Boltzmann equation in r2SCAN, with Mg's mass set to 65.4 gives Mg$_3$S$_4$Zn (P-43m, cubic) (temperature: 300, grain: 20, mass of: Mg, mass: 65.4) a mean LTC at 300 K and 20 nm grain size from BTE calculations with the r2SCAN meta-GGA after changing one element's atomic mass of 4.36 W/mK.